Computed values

PBEsol run on Br adsorbed on the Si-terminated 3C-SiC(111) surface strained by −2% (remark: counted from the hydrogen-terminated face) finished: surface stress change = -11.1 N/m